DFT results

[r2SCAN meta-GGA] LaCeCd₂As₂O₂ in P4mm: cohesive energy = 4.66 eV/atom, density = 6.94 g/cm³
[r2SCAN+rVV10] Na₂Pb₃NpSe₆ (sodium lead neptunium selenide) in C2/m: cohesive energy = 3.83 eV/atom, density = 6.98 g/cm³, formation energy with spin-orbit coupling = -1.048 eV/atom
[r2SCAN meta-GGA] Ba₅Au₂Sb (barium gold antimonide) in I4/mcm: cohesive energy = 3.25 eV/atom, density = 6.43 g/cm³
[AFQMC] PbCdS₂ (lead cadmium sulfide) in R3̄m: cohesive energy = 3.310 eV/atom
[r2SCAN+rVV10] AgIBr in P1̄: cohesive energy = 2.29 eV/atom, density = 5.75 g/cm³, formation energy with spin-orbit coupling = -0.251 eV/atom
[r2SCAN+rVV10] La3IrBr3 in I4132: cohesive energy = 5.23 eV/atom, density = 6.33 g/cm³, formation energy with spin-orbit coupling = -1.694 eV/atom
[AFQMC] BaMgC2O6 in R-3: cohesive energy = 5.834 eV/atom
[r2SCAN meta-GGA] Ba₂SrZn₂ intermetallic in Cmmm: cohesive energy = 1.88 eV/atom, density = 3.92 g/cm³
[r2SCAN+rVV10] K₂Pa₂NpSe₆ (potassium protactinium neptunium selenide) in C2/m: cohesive energy = 4.98 eV/atom, density = 5.82 g/cm³, formation energy with spin-orbit coupling = -1.631 eV/atom
[r2SCAN+rVV10] La₁₀Tc₂Br₁₅ (lanthanum technetium bromide) in P1̄: cohesive energy = 4.64 eV/atom, density = 4.87 g/cm³
[r2SCAN+rVV10] PbBiO₂F in P3m1: cohesive energy = 4.13 eV/atom, density = 9.36 g/cm³, formation energy with spin-orbit coupling = -1.538 eV/atom
[r2SCAN meta-GGA] GeP₇ in P2₁/c: cohesive energy = 3.39 eV/atom, density = 2.77 g/cm³
[r2SCAN meta-GGA] Ba₄Sr₂Ca₅ intermetallic in C2/m: cohesive energy = 1.94 eV/atom, density = 2.58 g/cm³
[AFQMC] zinc-blende GaN in F-43m: cohesive energy = 4.570 eV/atom; vs experimental value: GaN (P63mc): cohesive energy = 4.48 eV per atom